Computed values

We ran r2SCAN+rVV10 on HgIn14Se14 (R3) and found that its incompressibility is 21 GPa.
When PtCsRbC2 (No. 156) is calculated with TM, the E_f is -0.01 eV/atom.
We ran r2SCAN+rVV10 on CaMg2Bi2(10-11) covered by GdGaO3(001) and found that its work of separation is 1.03 J m⁻², its smallest cross-interface atomic separation is 1.95 Å and its potential step due to the interface dipole is -0.90 eV.
We ran r²SCAN on CrCu3Se4 (No. 215) and found that its averaged Cu self-IFC is 85 N/m, its averaged Cr self-IFC is 232 N/m and its averaged Se self-IFC is 141 N/m.
We ran r2SCAN+rVV10 on Cu3Rb3As2 (No. 166) and found that its E_f is -0.35 eV/atom.
We ran r²SCAN on InS (No. 160) and found that its Kurtz–Perry effective second-harmonic generation coefficient d_KP is 63.7 pm/V, its largest second-harmonic generation d coefficient for all-parallel polarisations is 96.7 pm/V and its Miller coefficient is 0.081 pm/V.
When a substitutional Cl impurity at the O site (Cl_{O}) in Ti5Pb5O14 (No. 1) (1a site at (0.42, 0.78, 0.89)) is calculated with r2SCAN with HSE06 band edges (remark: further charges may be stable), the unpaired-electron count n_unp at a net charge of +1 is 0.00 and the unpaired-electron count n_unp at a net charge of 0 is 1.
We ran r²SCAN on Ga6NiMgCa2 (No. 164) and found that its wavelength of the reflectance dip is 600 nm and its reflectance at the dip is 51 %.
We ran r²SCAN on Ac2CuAlO6 (P4/mmm) and found that its size of the Al NMR quadrupolar coupling C_Q is 0.933 MHz, its frequency of the uppermost Al NQR line is 0.280 MHz, its EFG V_zz (Ac) is 0.073 ×10²¹ V/m² and its Ac quadrupolar asymmetry parameter η_Q is 0.00.
We ran HSE06 on a slab model of the (001) surface of PtCa2As2 (around 10 Å in thickness, indices relative to the ordered structure's axes, outermost As exchanged for P) and found that its calculated bandgap energy is 0.00 eV.
When MnN2H4SO4 (No. 56) is calculated with r²SCAN, the bandgap pressure coefficient α_P is -64.0 meV/GPa, the calculated derivative of the band gap with respect to ln V is 2.38 eV, the calculated a_V (lowest direct gap) is 2.95 eV, the log-log slope of magnetic moment versus volume is 0.01 and the bulk modulus of elasticity is 37.1 GPa.
We ran PBEsol+SOC on Mo3V (No. 225) (using the NbMo3 cell parameters) and found that its calculated bandgap energy is 0.00 eV.
When MnGdCsO3 (No. 63) is calculated with HSE06, the calculated bandgap energy is 3.04 eV.
We ran r²SCAN on AgCu4As3O12 (No. 15) and found that its square root of the per-axis mean-square displacement (MSD) of Ag at 0 K is 0.049 Å, its square root of the per-axis mean-square displacement (MSD) of Cu at 0 K is 0.044 Å, its square root of the per-axis mean-square displacement (MSD) of As at 0 K is 0.036 Å and its square root of the per-axis mean-square displacement (MSD) of O at 0 K is 0.060 Å.
When MgCuNa2F6 (No. 14) is calculated with r2SCAN+U, the E above hull is 12 meV per atom and the mass density is 3.65 g cm⁻³.
We ran r2SCAN+rVV10 on YLaC (No. 59) and found that its average QTAIM atomic volume of La is 36.7 Å^3, its average QTAIM atomic volume of Y is 19.6 Å^3 and its average QTAIM atomic volume of C is 20.1 Å^3.